Simulation summary

NaLi$_2$CuBr$_4$ (sodium lithium copper bromide) (I-42m, tetragonal), H interstitial
functional: DFT-HSE06
charge-state transition level (+/0) referenced to the VBM: 1.13 eV
donor ionization energy (+/0): 2.90 eV
acceptor ionization energy (0/−): 1.76 eV
charge-state transition level (0/−) under the CBM: 2.27 eV

Y$_3$Co$_2$Zn intermetallic (P4/mmm, tetragonal)
functional: DFT-PBEsol
enthalpy of formation: -0.2 eV/atom

Ca$_3$Zr$_2$NbN$_6$ (calcium zirconium niobium nitride) (C2/m, monoclinic)
functional: DFT-r2SCAN
interband ε$_2$ at 3 eV: 8.7
interband ε$_2$ at 5 eV: 3.0

La$_5$NiZn$_4$ intermetallic (P4/mmm, tetragonal)
functional: DFT-r2SCAN
ħω_p (intraband, unscreened): 4.02 eV
lowest principal unscreened plasma frequency: 3.50 eV
ħω of the lowest plasmon: 10.21 eV
plasmonic quality factor −ε$_1$/ε$_2$ at 633 nm: 0.17
α$_s$ (opaque sample): 38 %
fraction of daylight transmitted by a 10-nm-thick film: 21 %

ordered MoReS$_{3.5}$Se$_{0.5}$ (P3m1, trigonal)
functional: r2SCAN+D3(BJ)
mean density of states in a window of roughly ±0.4 eV centred on E$_F$: 0.481 states/eV per atom

Fr$_2$NaMoCl$_6$ (francium sodium molybdenum chloride) (Fm-3m, cubic)
functional: DFT-HSE06
theoretical minimum direct energy gap: 3.60 eV

Sr$_2$AuAs (strontium gold arsenide) (R-3m, rhombohedral)
functional: r2SCAN+rVV10
NN Sr–As separation: 3.08 angstrom
NN Sr–Au separation: 3.26 angstrom

AuAl5S8 (F-43m)
functional: DFT-r2SCAN
highest longitudinal-optic (LO) polar mode frequency: 477 cm⁻¹

Sr3Pt7Sn2 (R-3m)
functional: DFT-r2SCAN
enthalpy of formation: -0.8 eV/atom

HfZr$_2$Rh$_2$NiAl$_3$ (Amm2, orthorhombic)
functional: DFT-PBEsol
bulk modulus: 159 GPa

MnV$_2$O$_6$ (manganese vanadium oxide) (C2/c, monoclinic)
functional: r2SCAN+U
NN V–O separation: 1.65 angstrom
NN Mn–O separation: 2.09 angstrom

Nb$_4$CN (Cmmm, orthorhombic)
functional: DFT-r2SCAN
minimum optical phonon frequency ω$_{min}$ at the Γ point (imaginary modes negative): -69.13 cm⁻¹

LaRu$_2$As$_2$ (lanthanum ruthenium arsenide) (I4/mmm, tetragonal)
functional: DFT-r2SCAN
R(450 nm): 45 %
R(550 nm): 48 %
R(633 nm): 44 %
R(650 nm): 45 %

Ba$_2$NiWO$_6$ (barium nickel tungsten oxide) (Fm-3m, cubic), Ni/W site exchange, charge: 0
functional: r2SCAN+U
swap energy ΔE$_{swap}$ for two nearby atoms: 4.09 eV

Au2Zn3Ga (Pmc21)
functional: DFT-r2SCAN
Re ε$_r$ at 633 nm wavelength: -22
imaginary part of the dielectric constant at a wavelength of 633 nm: 21

YAg$_2$BiSe$_4$ (yttrium silver bismuth selenide) (P2/m, monoclinic)
functional: r2SCAN shifted to the HSE06 gap
theoretical absorption onset relative to the band gap: 0.89 eV
direct absorption onset at α = 10 μm⁻¹: 2.29 eV
coefficient of direct absorption for 589 nm light: 3.6 per μm
ideal solar cell efficiency η (thickness L = 0.5 μm, direct absorption): 11.6 %

CaY$_3$Ti$_4$O$_{12}$ (calcium yttrium titanium oxide) (P1, triclinic)
functional: r2SCAN+U
bulk modulus: 182 GPa

C$_6$H$_9$N$_3$O$_5$S (Cc, monoclinic)
functional: r2SCAN+rVV10
bulk-to-shear modulus ratio: 4.06
longitudinal wave velocity: 4.11 km s⁻¹
speed of sound (transverse waves): 1.77 km s⁻¹
average sound velocity: 2.00 km s⁻¹
Θ$_D$: 280 K
glass limit of κ$_{lat}$: 0.94 W/m·K

orthorhombic Hf$_3$AlN(001)/cubic LaTe(100) interface
functional: r2SCAN+rVV10
W$_{sep}$: 1.42 J m⁻²
minimum distance across the interface d$_{min}$: 2.67 angstrom
contact potential across the interface: 0.920 eV

Fe$_2$Cr$_3$O$_{12}$ (iron chromium oxide) (P2$_1$/c, monoclinic)
functional: r2SCAN+U
maximum local magnetic moment: 3.98 Bohr magnetons
magnetization: 0.00 T
energetic preference for ferromagnetism over the lowest-lying alternative ordering: -8 meV per magnetic atom

cubic In$_2$Ge$_2$O$_7$, Ge self-interstitial
functional: r2SCAN with HSE06 band edges
remark: further charges may be stable
charge-state transition level (4+/2+) referenced to the VBM: 2.21 eV
charge-state transition level (4+/2+) under the CBM: 0.88 eV
charge-state transition level (2+/+) referenced to the VBM: 3.06 eV
charge-state transition level (2+/+) under the CBM: 0.03 eV
charge-state transition level (+/0) referenced to the VBM: 3.08 eV
donor ionization energy (+/0): 0.01 eV

Sr3Ga2Ge4 (C2/m)
functional: DFT-r2SCAN
elastic tensor component C$_{11}$: 71.0 GPa
elastic tensor component C$_{12}$: 42.7 GPa
elastic tensor component C$_{13}$: 23.4 GPa
elastic tensor component C$_{22}$: 113 GPa
elastic tensor component C$_{23}$: 20.2 GPa
elastic tensor component C$_{33}$: 99.8 GPa

V$_2$O$_3$F (Amm2, orthorhombic)
functional: r2SCAN+U
NN V–O separation: 1.73 angstrom
NN V–F separation: 1.99 angstrom

Zr$_2$Pd$_2$GaSb (zirconium palladium gallium antimonide) (I-42d, tetragonal)
functional: DFT-r2SCAN
hull distance: 0.0 meV atom⁻¹
cohesive energy per atom: 5.02 eV/atom
density: 7.94 g/cm³
SOC-corrected formation energy: -0.854 eV/atom